Calculated properties

According to PBEsol, Cu2GeSe3 (P1) has a unit cell volume (Z = 3) of 379.4 Å³.
At the PBEsol level, GeO2 (I41/amd) shows a volume of the conventional unit cell (Z = 4) of 125.8 Å³.
At the r2SCAN+rVV10 level, C<sub>2</sub>H<sub>8</sub>NO<sub>6</sub>P (P2<sub>1</sub>/c, monoclinic) shows a volume of the unit cell of 648.7 Å³ and a number of atoms in the cell of 72.
At the r2SCAN+SOC level, zirconium copper antimonide (ZrCu<sub>5</sub>Sb) (P4/mmm, tetragonal) shows a unit cell volume of 112.8 Å³ and a number of atoms in the cell of 7.
According to PBEsol, RuCs2Cl6 (Fm-3m, No. 225) has a cell volume V of 1027 Å³ and a number of atoms in the cell of 36.
At the SCAN level, magnesium zinc arsenide (Mg<sub>2</sub>ZnAs<sub>2</sub>) (P3m1, trigonal) shows a unit-cell volume of 99.44 Å³ and a number of formula units Z of 1.
According to r²SCAN, CdHg4SSeTe3 (Cm) has a unit cell volume of 640.3 Å³ and a number of atoms in the cell of 20.
According to rigid-ion Morse (force field), barium calcium zirconium oxide (BaCaZr<sub>2</sub>O<sub>6</sub>) (I-42m, tetragonal) has a cell volume V (20 atoms) of 280.5 Å³ and a volume per atom of 14.03 Å³.